CdHg3Se2Te2 (space group R3m, rhombohedral)
functional: DFT (PBEsol)
volume of the conventional unit cell (hexagonal axes): 758.9 Å³
number of formula units Z: 3

MgCa2NAs (space group P4/mmm, tetragonal)
functional: optPBE-vdW
volume of the conventional unit cell: 97.75 Å³
number of formula units Z: 1

moganite-type AlPO4 (space group P2/c)
functional: DFT (r2SCAN)
conventional cell volume: 463.3 Å³
number of atoms in the cell: 36

NbZrN2 (space group P-3m1, trigonal)
functional: DFT (r2SCAN)
cell volume V: 136.5 Å³
number of atoms in the cell: 12

ordered Zn0.5Cd0.5Se (space group P4mm, tetragonal)
functional: rev-vdW-DF2
unit cell volume (4 atoms): 101.9 Å³

Ag4Au5Sb (space group P3m1, trigonal)
functional: hybrid DFT (HSE06)
unit cell volume (Z = 1): 207.7 Å³

CaLaSn (space group P63/mmc)
functional: DFT (r2SCAN)
cell volume (Z = 2): 187.4 Å³

zinc blende gallium antimonide
functional: PBE+D3(BJ)
unit cell volume: 230.6 Å³
number of formula units Z: 4
volume per atom: 28.83 Å³

Sr3BaCl4I4 (space group I4mm, tetragonal)
functional: DFT (PBEsol)
unit cell volume: 843.9 Å³
number of formula units Z: 2

Ga2InRuMg2 (space group C2/m, monoclinic)
functional: r2SCAN+rVV10
cell volume V: 213.3 Å³
number of formula units Z: 2
volume per atom: 17.78 Å³

Zr2Rh2AsP (space group P-4m2)
functional: PET-MAD-S 1.6 (machine-learned potential)
unit-cell volume: 110.7 Å³
number of atoms in the cell: 6

Zr3N2 (space group R-3c, rhombohedral)
functional: DFT (PBE)
unit cell volume (hexagonal axes): 435.4 Å³
number of formula units Z: 6

lithium osmate (LiOsO3) (space group Im-3, cubic)
functional: DFT (r2SCAN)
volume of the unit cell (Z = 8): 401.2 Å³
volume per atom: 10.03 Å³

PdNiF4 (space group P21/c, monoclinic)
functional: r2SCAN+U
volume of the unit cell: 892.8 Å³
number of formula units Z: 12
volume per atom: 12.40 Å³

HfGeO4 (space group I-4m2)
functional: r2SCAN+D3(BJ)
cell volume: 146.0 Å³
number of formula units Z: 2

IrTaZr2 (space group Cmmm, orthorhombic)
functional: DFT (r2SCAN)
cell volume V (Z = 2): 152.1 Å³